Calculated properties

At the DFT-PBEsol level, VSe [P6_3/mmc] (remark: not the ground state) shows a c-axis unscreened plasma energy of 4.962 eV, an orientationally averaged ρλ figure of merit of 12.58 10⁻¹⁶ Ω m², an ab-plane ρ × λ of 20.65 10⁻¹⁶ Ω m² and an out-of-plane (c-axis) ρλ product of 7.060 10⁻¹⁶ Ω m².